Simulation summary

amorphous W60Zr40
functional: r2SCAN
remark: a learned potential made the glass; this method failed its lab check
total thermal conductivity λ at T = 100 K: 2.03 W m⁻¹ K⁻¹
total thermal conductivity λ at T = 150 K: 2.89 W m⁻¹ K⁻¹
total thermal conductivity λ at T = 200 K: 3.72 W m⁻¹ K⁻¹
total thermal conductivity λ at T = 250 K: 4.55 W m⁻¹ K⁻¹
total thermal conductivity λ at T = 400 K: 7.08 W m⁻¹ K⁻¹
total thermal conductivity λ at T = 500 K: 8.79 W m⁻¹ K⁻¹

amorphous copper-lanthanum-aluminum (64 at.% Cu, 23 at.% La and 13 at.% Al)
functional: r2SCAN
remark: a learned potential made the glass; this method failed its lab check
total thermal conductivity λ at T = 100 K: 2.03 W m⁻¹ K⁻¹
total thermal conductivity λ at T = 150 K: 2.90 W m⁻¹ K⁻¹
total thermal conductivity λ at T = 200 K: 3.76 W m⁻¹ K⁻¹
total thermal conductivity λ at T = 250 K: 4.61 W m⁻¹ K⁻¹
total thermal conductivity λ at T = 400 K: 7.18 W m⁻¹ K⁻¹
total thermal conductivity λ at T = 500 K: 8.90 W m⁻¹ K⁻¹